DFT results

crystal & space group & functional & remark & result \\
\hline
cubic boron monoarsenide & F-43m, cubic & PET-OMat-S (machine-learned potential) & - & volume of the unit cell 111.9 Å³; number of formula units Z 4 \\
YAgGa & C2/m & r2SCAN & - & conventional cell volume 252.1 Å³; number of formula units Z 4 \\
TaPt$_{3}$ & P2$_{1}$/m, monoclinic & PET-OMATPES (a learned potential that was trained on r2SCAN), at its own relaxed structure and not DFT's & - & conventional cell volume 250.4 Å³; number of atoms in the cell 16 \\
AgSe & P-1, triclinic & r2SCAN & - & cell volume 186.7 Å³; number of atoms in the cell 8; volume per atom 23.34 Å³ \\
YSc$_{4}$GaN$_{6}$ & Cm, monoclinic & r2SCAN+rVV10 & - & unit cell volume 281.4 Å³; number of atoms in the cell 24 \\
ordered Ge$_{0.5}$Si$_{1.5}$MoN$_{4}$ & Pm, monoclinic & r2SCAN & - & unit-cell volume (14 atoms) 151.2 Å³; volume per atom 10.80 Å³ \\
CuTi(PO4)2 & P21/m & r2SCAN+U & - & cell volume (Z = 2) 280.1 Å³; volume per atom 11.67 Å³ \\
ZnGe4Te5 & P3m1 & r2SCAN+rVV10 & - & volume of the conventional unit cell (10 atoms) 274.8 Å³ \\
Ag$_{2}$CuAsTe$_{4}$ & I-4, tetragonal & r2SCAN & - & volume of the unit cell 475.4 Å³; number of formula units Z 2 \\
MgMnBr5 & P1 & r2SCAN+rVV10 & - & unit cell volume 193.5 Å³; number of atoms in the cell 7; volume per atom 27.64 Å³ \\
NdCoGe$_{3}$ & I4mm, tetragonal & r2SCAN & - & cell volume V (10 atoms) 181.1 Å³ \\
PbAcTe & I4/mmm & r2SCAN & - & cell volume (Z = 4) 433.3 Å³ \\
Tl2ReCl2Br4 & C2/m & PBEsol & not the ground state & conventional cell volume (18 atoms) 508.4 Å³ \\
YbCoGe$_{2}$ & Cmcm, orthorhombic & r2SCAN & - & unit cell volume (16 atoms) 280.2 Å³ \\
ordered Sn$_{0.5}$Ge$_{0.5}$ & P-6m2, hexagonal & HSE06 & - & unit-cell volume 115.1 Å³; number of atoms in the cell 4 \\
MgCd$_{3}$Se$_{4}$ & P-43m, cubic & HSE06+D3 & - & cell volume V 216.3 Å³; number of formula units Z 1 \\
InGaAl8As4Bi6 & Pm, No. 6 & WC & - & unit cell volume 572.3 Å³; number of formula units Z 1; volume per atom 28.61 Å³ \\
In$_{3}$BP$_{4}$ & Imm2, orthorhombic & GFN1-xTB (tight binding) & - & unit cell volume (Z = 2) 380.0 Å³; volume per atom 23.75 Å³ \\
TeSe$_{3}$ & R-3c, rhombohedral & TM & - & unit-cell volume (hexagonal axes, 24 atoms) 569.3 Å³ \\
CaIr$_{2}$Ge$_{2}$ & I4/mmm, tetragonal & r2SCAN & - & unit cell volume (10 atoms) 179.2 Å³; volume per atom 17.92 Å³ \\
HfO$_{2}$ (hafnium(IV) oxide) & Pbca, orthorhombic & PBE & - & unit cell volume (Z = 8) 316.4 Å³ \\
K$_{2}$RuO$_{2}$F & P-3m1, trigonal & PET-OMat-S (machine-learned potential) & - & cell volume (6 atoms) 87.35 Å³; volume per atom 14.56 Å³ \\
Co$_{2}$PtCu & Cm, monoclinic & PBEsol & - & unit cell volume 96.37 Å³; number of formula units Z 2 \\
BaHfGe3O9 & P-6c2 & r2SCAN & - & unit-cell volume (28 atoms) 436.5 Å³ \\
Cr$_{3}$Co$_{3}$Ge$_{2}$ & P-6m2, hexagonal & PBE & - & unit-cell volume 93.25 Å³; number of formula units Z 1 \\
MgCo$_{10}$Zn$_{4}$Si$_{5}$ & P4/mmm, tetragonal & r2SCAN & - & cell volume V 221.4 Å³; number of formula units Z 1; volume per atom 11.07 Å³ \\
Ta$_{2}$Rh$_{3}$ & Fdd2, orthorhombic & r2SCAN & - & cell volume 616.4 Å³; number of atoms in the cell 40 \\
LaRu2Sb2 & I4/mmm & MS-PBEl & - & unit cell volume 218.1 Å³; number of atoms in the cell 10 \\
HfAuGeSi & P4/nmm, tetragonal & PBEsol & - & unit-cell volume 136.8 Å³; number of atoms in the cell 8 \\
GdCo$_{2}$Ge$_{2}$ & I4/mmm, tetragonal & MACE-MPA-0 (machine-learned potential) & - & cell volume (Z = 2) 161.7 Å³ \\
Y5Fe5Cd & Cmcm & PBE & - & unit cell volume 911.2 Å³; number of formula units Z 4 \\
YbAuAl & Pnma, orthorhombic & r2SCAN & - & conventional cell volume 247.4 Å³; number of formula units Z 4 \\